Calculated properties

crystal; space group; functional; remark; result
AlO4Ta; Cmmm; r²SCAN; -; "conventional cell volume 124.0 Å³; number of formula units Z 2"
Co3Ir2Mn3Zr2; R3m; r²SCAN; -; "unit-cell volume (hexagonal axes) 439.2 Å³; number of formula units Z 3"
PtSi2; Fm-3m; revTPSS; -; "unit cell volume 190.2 Å³; number of atoms in the cell 12"
O2Ti; P4_2/nmc; GGA-PBE; -; "unit cell volume 61.15 Å³; number of formula units Z 2"
CoGe2Ni3Si2; Pm; PET-OMat-S (machine-learned potential); -; unit cell volume (8 atoms) 102.1 Å³
MgZnO2; Pmc21; GGA-PBEsol; -; "volume of the unit cell 94.85 Å³; number of formula units Z 2"
zinc blende CZr; F-43m; WC; -; unit cell volume (8 atoms) 129.5 Å³
K2TiRuF6; Fm-3m; r²SCAN; doubtful; unit cell volume (40 atoms) 629.3 Å³